Computed values

Formula	Symmetry	Functional	Result
cubic AgGeRh₂	Pm3̄m	BLYP	unit cell volume (16 atoms) 257.4 Å³
Mn2V4O13	P-1	r2SCAN+U	unit cell volume 274.6 Å³; number of formula units Z 1
tetragonal ordered Ba₀.₅Sr₀.₅F₂	P4/mmm	PBEsol	volume of the unit cell (6 atoms) 105.4 Å³; volume per atom 17.57 Å³
monoclinic O₂Si	C2	BKS (force field)	cell volume V (Z = 8) 423.4 Å³; volume per atom 17.64 Å³
rhombohedral PbSe	R3m	PBEsol	unit cell volume (hexagonal axes, Z = 18) 1182 Å³; volume per atom 32.83 Å³
cubic CoNdO₃	Pm3̄m	PBEsol	volume of the unit cell 51.20 Å³; number of atoms in the cell 5
PbSi5C6	P3m1	PET-MAD-S 1.6 (machine-learned potential)	unit-cell volume 139.2 Å³; number of atoms in the cell 12
trigonal Ga	P3̄m1	r2SCAN+rVV10	unit cell volume 87.85 Å³; number of atoms in the cell 5
monoclinic F₄FeNa	P2₁/c	r2SCAN+U	cell volume V 153.7 Å³; number of atoms in the cell 12
HgZnSe2	P3m1	PBE	unit cell volume 109.2 Å³; number of formula units Z 1
hexagonal GeIrPd	P6₃mc	vdW-DF3-opt1	cell volume (Z = 2) 90.07 Å³
orthorhombic Hf₂O₇Sr₃	Ccce	r2SCAN	cell volume 698.4 Å³; number of atoms in the cell 48; volume per atom 14.55 Å³
MnBO3	R-3c	PBEsol	unit cell volume (hexagonal axes) 265.7 Å³; number of atoms in the cell 30
tetragonal ordered Mg₀.₅Zn₀.₅O	P4̄m2	PBE	unit cell volume 49.07 Å³; number of atoms in the cell 4
triclinic AlBa₂Cu₂F₁₂	P1̄	r2SCAN	volume of the conventional unit cell (Z = 1) 219.3 Å³
trigonal Cr₂Ga₂Se₅	P3̄m1	LDA	unit cell volume (Z = 1) 187.3 Å³